trigonal InNbTi2B4 [P3m1], no spin; DFT (PBE); D_calc: 6.24 g cm⁻³; crystal binding energy relative to isolated atoms: 6.40 eV atom⁻¹; DOS at EF: 0.25 per eV per atom